First-principles data

Cl6MnTi [P-31m] was studied in r²SCAN+U+rVV10, where its conventional cell volume equals 200.6 Å³ and its number of atoms in the cell equals 8.

BiLiS2 [P4/mmm] was studied in PBE, where its conventional cell volume (Z = 1) equals 87.47 Å³.

La2O6W [P2_12_12_1] was studied in r²SCAN+U, where its conventional cell volume (Z = 4) equals 553.7 Å³.

ordered Zr2.5Ti0.5VC2N2 [P2/m] was studied in MACE-MPA-0 (machine-learned potential), where its conventional cell volume (16 atoms) equals 181.2 Å³ and its volume per atom equals 11.33 Å³.

K2TlGaSn4 [Cc] was studied in r²SCAN, where its conventional cell volume equals 997.1 Å³ and its number of formula units Z equals 4.

(VO)2(SeO3)3 [P21/c] was studied in r²SCAN, where its conventional cell volume (64 atoms) equals 885.1 Å³ and its volume per atom equals 13.83 Å³.

Within HSE06, Al3FeYZr [R3m] (remark: doubtful) is found to have a conventional cell volume (hexagonal axes) of 334.8 Å³, a number of atoms in the cell of 18 and a volume per atom of 18.60 Å³.

Within SevenNet-l3i5+D3(BJ) (machine-learned potential), AsPdSc [F-43m] is found to have a conventional cell volume of 229.1 Å³ and a number of formula units Z of 4.

nickel was studied in PBE, where its conventional cell volume (4 atoms) equals 43.54 Å³.

Within rev-vdW-DF2, LiGaSTe [P3m1] is found to have a conventional cell volume (Z = 2) of 180.6 Å³.

Within GFN1-xTB (tight binding), SiGe [P3m1] is found to have a conventional cell volume of 138.2 Å³ and a number of atoms in the cell of 6.

Au2Nb [P6/mmm] was studied in rVV10, where its conventional cell volume equals 54.21 Å³ and its number of atoms in the cell equals 3.

GaPd5Sn [P4/mmm] was studied in PET-OMAD-S (machine-learned potential), where its conventional cell volume (7 atoms) equals 110.9 Å³ and its volume per atom equals 15.84 Å³.

Within r²SCAN+rVV10, Cs4AuIBr2 [P2/m] is found to have a conventional cell volume of 393.7 Å³ and a number of atoms in the cell of 8.

Within r²SCAN+rVV10, HfSTe [P-6m2] is found to have a conventional cell volume (Z = 2) of 156.2 Å³ and a volume per atom of 26.04 Å³.

FeSc4 [I4/m] was studied in PBEsol, where its conventional cell volume (Z = 2) equals 200.9 Å³.